First-principles data

r2SCAN+rVV10 gives ordered AlSb0.125As0.875 (F-43m, no. 216) a cell volume of 1503 Å³ and a number of atoms in the cell of 64.
PBEsol gives B3AlP2Sb2 (P3m1, no. 156) a cell volume of 134.8 Å³ and a number of formula units Z of 1.
PET-MAD-S 1.6+D3(BJ) (machine-learned potential) predicts that HfSSe (P3m1, no. 156) has a cell volume of 70.80 Å³ and a number of formula units Z of 1.
PBE+D4 gives NaCl-type BaSe a cell volume of 288.2 Å³ and a number of formula units Z of 4.